- Ge3SeS2 (P21/m): r2SCAN+rVV10 vibrational entropy (50 K) 34.2 J/(mol K), vibrational entropy (100 K) 86.4 J/(mol K), vibrational entropy (200 K) 168.0 J/(mol K), vibrational entropy (298 K) 222.6 J/(mol K), vibrational entropy (600 K) 324.0 J/(mol K), vibrational entropy (1000 K) 399.6 J/(mol K)
- GaZr4N2S (P-6m2): r2SCAN meta-GGA energy above hull 82 meV/atom, cohesive energy 6.31 eV/atom, states at Fermi level 0.35 per eV per atom, unenhanced Sommerfeld coefficient 6.56 mJ/(mol K²), density 6.61 g/cm³